Simulation summary

With GGA-PBEsol, we obtain for Ge3PO4F3 in P1, #1 a cell volume of 178.2 Å³, a number of atoms in the cell of 11 and a volume per atom of 16.20 Å³.

With r²SCAN+rVV10, we obtain for Ca7Si2As2 in Fd-3m, #227 a cell volume of 2746 Å³ and a number of atoms in the cell of 88.

With r²SCAN+U, we obtain for Cd2PtPuO6 in C2/m a cell volume of 288.0 Å³ and a number of atoms in the cell of 20.

With r²SCAN+rVV10+SOC, we obtain for MoV2C2 in R-3m, #166 a cell volume (hexagonal axes) of 159.8 Å³ and a number of atoms in the cell of 15.

With r²SCAN, we obtain for W2PtCo2Si4 in P3m1 a cell volume of 130.8 Å³ and a number of atoms in the cell of 9.

With HSE, we obtain for Pb5STe4 in C2/m, #12 a cell volume of 656.7 Å³ and a number of formula units Z of 2.

Calculations on strontium thiogallate (SrGa2S4) in Fddd, #70 with MS2 yield a cell volume (224 atoms) of 5282 Å³ and a volume per atom of 23.58 Å³.

Calculations on AgTaO3 in Pm-3m with r²SCAN yield a cell volume (Z = 1) of 62.22 Å³.

Calculations on Ag2CdGeSeS3 in Cm, #8 with r²SCAN yield a cell volume (16 atoms) of 380.4 Å³ and a volume per atom of 23.78 Å³.

With rev-vdW-DF2, we obtain for 2H-niobium disulfide a cell volume (6 atoms) of 117.4 Å³.

Calculations on Ta2WSnTe8 in P3m1, #156 with vdW-DF3-opt2 yield a cell volume (Z = 1) of 331.8 Å³.

Calculations on Mg4GeSnO8 in P2/m, #10 with MACE-MPA-0+D3(BJ) (machine-learned potential) yield a cell volume of 148.1 Å³ and a number of formula units Z of 1.

With MACE-MPA-0 (machine-learned potential), we obtain for NaScPb2O6 in R3 a cell volume (hexagonal axes, 30 atoms) of 416.5 Å³ and a volume per atom of 13.88 Å³.

With GGA-PBE, we obtain for TlFeCl4 in I41/a, #88 a cell volume of 761.0 Å³ and a number of atoms in the cell of 24.

Calculations on IrAu3Zn4 in Pmm2, #25 with r²SCAN yield a cell volume (8 atoms) of 120.6 Å³.

With r²SCAN, we obtain for Y2Sc2HfZrO10 in Cm, #8 a cell volume of 464.4 Å³ and a number of formula units Z of 2.

Calculations on Be2MgHgSe4 in I-4, #82 with PET-OMat-S (machine-learned potential) yield a cell volume of 356.2 Å³ and a number of formula units Z of 2.

Calculations on Tl4PbCdO8 in R3m with r²SCAN yield a cell volume (hexagonal axes, Z = 3) of 672.8 Å³.

With r²SCAN+D4, we obtain for NbTe4I in C2/m, #12 a cell volume of 829.4 Å³ and a number of atoms in the cell of 24.

With r²SCAN, we obtain for YbHCl in P4/nmm, #129 a cell volume (6 atoms) of 96.96 Å³.

With GGA-PBEsol, we obtain for L12 MnPt3 in Pm-3m, #221 a cell volume (4 atoms) of 58.05 Å³.

With r²SCAN+rVV10, we obtain for Zr4Ni4SnGe3 in P-43m, #215 a cell volume of 206.2 Å³, a number of formula units Z of 1 and a volume per atom of 17.18 Å³.

With GGA-PBEsol, we obtain for Mo2Ru3Al2Rh in Amm2, #38 a cell volume (16 atoms) of 224.6 Å³.

Calculations on CdCl2-type cadmium bromide with r²SCAN+rVV10 yield a cell volume (hexagonal axes) of 259.0 Å³ and a number of atoms in the cell of 9.

Calculations on LiHgI3 in Cmc21, #36 with r²SCAN+rVV10 yield a cell volume (20 atoms) of 694.2 Å³.

With GGA-PBEsol, we obtain for In5P4Sb in I-4, #82 a cell volume of 539.8 Å³, a number of formula units Z of 2 and a volume per atom of 26.99 Å³.

Calculations on Li2AuBi in F-43m, #216 with GGA-PBEsol yield a cell volume of 299.3 Å³ and a number of atoms in the cell of 16.

Calculations on Ta4Cu3 in P6/mmm, #191 with EAM (force field) yield a cell volume of 107.5 Å³ and a number of atoms in the cell of 7.

With r²SCAN, we obtain for Pb3ZrTi2O9 in Pmm2, #25 a cell volume of 203.5 Å³, a number of atoms in the cell of 15 and a volume per atom of 13.56 Å³.

Calculations on ordered Sn0.5Ge0.5Pb7 in Amm2, #38 with GGA-PBE yield a cell volume (32 atoms) of 1344 Å³.

With GGA-PBE, we obtain for SiGeC2 in P-4m2, #115 a cell volume of 45.28 Å³ and a number of formula units Z of 1.

With AM05, we obtain for Ag2ZnTiS4 in I-4, #82 a cell volume (16 atoms) of 339.6 Å³.